First-principles data

Within HISS, C18H10F2N2 (P21/c) is found to have a computed E$_{gap}$ of 3.15 eV.
Ba$_{2}$La$_{2}$CoTe$_{2}$O$_{12}$ (R$\bar{3}$, No. 148) was studied in r2SCAN+U, where its ab-plane effective electron mass equals 0.68 m_e and its effective electron mass in the c direction equals 3.2 m_e.